According to r2SCAN meta-GGA, La6Zn2Ga (Fmmm) has an elastic constant (C44) of 30.6 GPa, an elastic constant (C55) of 20.0 GPa and an elastic constant (C66) of 30.8 GPa. At the r²SCAN+U level, CaTi2O4 (Cmcm) shows an elastic constant (C11) of 283 GPa, an elastic constant (C12) of 132 GPa, an elastic constant (C13) of 99.9 GPa, an elastic constant (C22) of 274 GPa, an elastic constant (C23) of 122 GPa and an elastic constant (C33) of 323 GPa. According to r2SCAN meta-GGA, Ga4In3Zn2 (P-1) has an elastic constant (C11) of 67.1 GPa, an elastic constant (C12) of 21.7 GPa, an elastic constant (C13) of 32.1 GPa, an elastic constant (C22) of 52.2 GPa, an elastic constant (C23) of 33.8 GPa and an elastic constant (C33) of 87.6 GPa. At the r²SCAN+U level, CoNi2TeO6 (R3) shows an elastic constant (C15) of 1.8 GPa.